Computed values

| formula | space group | system | functional | result |
|---|---|---|---|---|
| O7Tb2V2 | Fd-3m, No. 227 | - | r2SCAN meta-GGA | V/N 11 Å³ per atom |
| gallium nitride (GaN) | - | (Ga(i) + B(Ga)) complex | HSE06 hybrid DFT | total magnetisation (charge state +1) 0 Bohr magnetons; total magnetisation (charge state 0) 1 Bohr magnetons |
| Co2InY | Pmma, No. 51 | - | DFT (PBEsol) | electronic mean free path λ at T = 300 K weighted by contribution to the current 1.6 nm; absolute value of the transport spin polarization 0.0 % |
| CuGaY4Zn2 | R-3m, No. 166 | Hg(Zn), 1/8 substitution | DFT (PBEsol) | electronic density of states near the Fermi level (within about 0.4 eV) 0.847 states/eV per atom |